Compound & Space group & Functional & Result \\
\hline
B6 Nb1 Y1 Zr1 & P6mm & r²SCAN & unit cell volume 93.51 Å³; number of formula units Z 1; volume per atom 10.39 Å³ \\
Ca1 P2 Pd2 & I4/mmm & r²SCAN & unit cell volume (Z = 2) 166.6 Å³ \\
MnBr2·2H2O & C2/m & r2SCAN+rVV10 & unit cell volume 256.0 Å³; number of formula units Z 2 \\
cotunnite-type CaH$_2$ & - & GGA-PBEsol & unit cell volume 136.9 Å³; number of atoms in the cell 12 \\
Rb2 Sb1 Te4 Y1 & P2/m & PET-MAD-S 1.6 (machine-learned potential) & unit cell volume (8 atoms) 301.1 Å³ \\
C4 Mo3 Ta1 & Pm-3m & MACE-MPA-0 (machine-learned potential) & unit cell volume (Z = 1) 85.43 Å³ \\
Al1 Cu1 Ir1 Ni1 & F-43m & SCAN & unit cell volume 192.8 Å³; number of formula units Z 4 \\
Cd1 Pb2 S5 Sn2 & R3m & GGA-PBEsol & unit cell volume (hexagonal axes) 710.3 Å³; number of atoms in the cell 30; volume per atom 23.68 Å³ \\
Cs8 Po1 S39 Si8 Ta8 & P1 & HSEsol & unit cell volume 1665 Å³; number of atoms in the cell 64; volume per atom 26.02 Å³ \\
Ag1 Se3 Sn2 & Immm & r²SCAN & unit cell volume (12 atoms) 293.3 Å³ \\
Al3 Ni1 Rh2 & P2/m & GGA-PBEsol & unit cell volume (Z = 1) 76.59 Å³ \\
Mo1 Pt2 Zn1 & P4/mmm & PET-OMat-S (machine-learned potential) & unit cell volume (Z = 1) 60.15 Å³ \\
K1 O3 Ta1 & Cmmm & PET-OMAD-S (machine-learned potential) & unit cell volume (20 atoms) 266.0 Å³ \\
Cs3KHg2F9 & P-3m1 & r2SCAN+rVV10 & unit cell volume 292.5 Å³; number of formula units Z 1 \\
β-SnSe & Cmcm & rev-vdW-DF2 & unit cell volume (Z = 4) 214.2 Å³ \\
Bi1 Ga5 P2 Sb2 & R3m & r²SCAN & unit cell volume (hexagonal axes, Z = 3) 776.1 Å³ \\
Hg1 S2 Zn1 & R3m & Stillinger-Weber (force field) & unit cell volume (hexagonal axes) 267.8 Å³; number of formula units Z 3 \\
HgMgSe2 & Pmc21 & vdW-DF3-opt1 & unit cell volume 221.5 Å³; number of formula units Z 2; volume per atom 27.69 Å³ \\
Re1 S2 Te2 W1 & P-6m2 & r2SCAN+rVV10 & unit cell volume (Z = 1) 131.0 Å³; volume per atom 21.83 Å³ \\
Mg1 Pd2 Pt1 & P4/mmm & PET-OMat-S (machine-learned potential) & unit cell volume 62.29 Å³; number of atoms in the cell 4 \\
calcite-type NaNO$_3$ & - & MACE-MPA-0 (machine-learned potential) & unit cell volume (hexagonal axes, Z = 6) 398.6 Å³ \\
Co2 Ru1 Ta1 & P4/mmm & r2SCAN+rVV10 & unit cell volume (Z = 1) 50.27 Å³ \\
Co1 Ni2 Pt1 & P2/m & PET-OMat-S (machine-learned potential) & unit cell volume (4 atoms) 48.82 Å³ \\
Pd1 Pt4 Sb2 & P4/mmm & r²SCAN & unit cell volume 123.9 Å³; number of atoms in the cell 7 \\